We ran r2SCAN on Pd4Pt3In (C2/m) and found that its interband contribution to ε_2 at 0.5 eV is 143, its interband contribution to ε_2 at 0.75 eV is 73, its interband contribution to ε_2 at 1 eV is 48, its interband contribution to ε_2 at 1.25 eV is 37, its interband contribution to ε_2 at 1.5 eV is 30 and its interband contribution to ε_2 at 2 eV is 20.
When Cs2BaPb2S4 (C2/m) is calculated with r2SCAN+rVV10, the modulus of the barium nuclear quadrupole coupling e²Qq/h is 41.8 MHz, the highest Ba NQR frequency is 20.9 MHz, the lead electric field gradient (V_zz) is -23.5 ×10²¹ V/m² and the electric field gradient asymmetry η at the lead nucleus is 0.03.
We ran r2SCAN+rVV10 on Zn3Te2Se (Cc) (300 K) and found that its 50% quantile of the κ_L-weighted phonon frequency distribution is 35 1/cm and its 90% quantile of the κ_L-weighted phonon frequency distribution is 85 1/cm.
When HfNbB4 (Immm) is calculated with r2SCAN, the Fermi-level DOS projected onto Hf 5d orbitals (per eV per Hf atom) is 0.27, the Fermi-level DOS projected onto Nb 4d orbitals (per eV per Nb atom) is 0.78 and the Fermi-level DOS projected onto B 2p orbitals (per eV per B atom) is 0.081.
We ran r2SCAN on Ta2VW (Fm-3m) and found that its plasma frequency ω_p is 4.88 eV, its square root of the mean-square Fermi velocity is 4.62 ×10⁵ m/s and its ρ·λ is 10.8 ×10⁻¹⁶ Ω m².
We ran r2SCAN on SrAu2Al2 (P4/nmm) and found that its a-axis resistivity at 300 K is 19 μΩ·cm and its c-axis resistivity at 300 K is 48 μΩ·cm.
When 1T-VTe2 is calculated with rev-vdW-DF2, the a-axis length is 3.617 Å, the c is 6.550 Å, the crystal density is 6.851 g/cc, the mean nearest-neighbor separation is 2.694 Å, the shortest bond length from Te to its first coordination sphere is 2.694 Å and the distance from tellurium to the furthest atom in its first coordination sphere is 2.694 Å. Measurements on it find a = 3.689, c = 6.405 Å (CdI2 type).
We ran r2SCAN on ScZrZnIn (Pmmm) and found that its calculated bandgap is 0.00 eV.